Simulation summary

At the DFT (r2SCAN) level, PtSi (I4/mcm) shows a cell volume of 313.8 Å³ and a number of formula units Z of 8. According to DFT (PBEsol), Ni3Rh5 (P4/mmm) has a volume of the unit cell of 99.19 Å³ and a number of formula units Z of 1. At the hybrid DFT (HSE06) level, Na8Bi7SbO24 (R3, No. 146) shows a unit-cell volume (hexagonal axes, Z = 3) of 1705 Å³. At the DFT (r2SCAN) level, zinc-blende BeS (F-43m, No. 216) shows a cell volume V (8 atoms) of 115.7 Å³ and a volume per atom of 14.46 Å³. At the DFT (r2SCAN) level, Sn2Ge2TeO (P4mm, No. 99) shows a volume of the conventional unit cell (Z = 1) of 133.7 Å³ and a volume per atom of 22.29 Å³. At the r2SCAN+rVV10 level, Cu4SnO4 (Pcca, No. 54) shows a cell volume V of 444.6 Å³ and a number of atoms in the cell of 36. At the PET-OMat-S (machine-learned potential) level, GaAl2N2Sb (P21) shows a conventional cell volume (Z = 2) of 183.5 Å³. At the HISS level, ScAuCo4 (F-43m, No. 216) shows a unit cell volume (Z = 4) of 344.2 Å³. At the DFT (PBE) level, LiBaVO4 (P6_3, No. 173) shows a unit cell volume (14 atoms) of 221.6 Å³. At the MACE-MPA-0 (machine-learned potential) level, ZnSiAs2 (P4/mmm, No. 123) (remark: doubtful: it relaxed to a cell whose proportions differ from the given one's by over 8%) shows a volume of the conventional unit cell (Z = 1) of 71.10 Å³. According to DFT (r2SCAN), YbRu3B2 (P6/mmm, No. 191) has a cell volume V of 77.70 Å³ and a number of atoms in the cell of 6. At the r2SCAN+SOC level, PdTe2 (Pa-3, No. 205) shows a unit cell volume (Z = 4) of 296.7 Å³. According to rev-vdW-DF2, Sb2CuTe4 (P3m1, No. 156) has a unit cell volume (Z = 1) of 210.4 Å³. According to mBEEF, NbMo (Cmmm) has a cell volume (Z = 2) of 65.19 Å³. At the MACE-MPA-0 (machine-learned potential) level, tetragonal CaTiO3 (I4/mcm, No. 140) shows a conventional cell volume (20 atoms) of 230.4 Å³. According to r2SCAN+D3(BJ)-ATM, Rb3YCl6 (R-3) has a volume of the unit cell (hexagonal axes) of 1040 Å³ and a number of atoms in the cell of 30.